formula; space group; method; remark; M_tot per f.u. [μ_B]
FeNiB; Ima2, #46; DFT-LDA; -; 1.80
ThNH; F-43m, #216; r²SCAN; -; 0.00
Sr3NiZn2; Pnma, #62; r²SCAN; the magnetic order is undecided; 0.26
CsPrCdSe3; Cmcm; r2SCAN+rVV10; 4f moments left out; 0.00
LiMnPO4; Pna21; HSE; -; 0.00
RbCu9HgMnSb4S13; P1, #1; HSE; -; 5.00
perovskite CaMoO3; -; r²SCAN; -; 0.00
Y7V8SbO32; I-4; r2SCANh; -; 0.00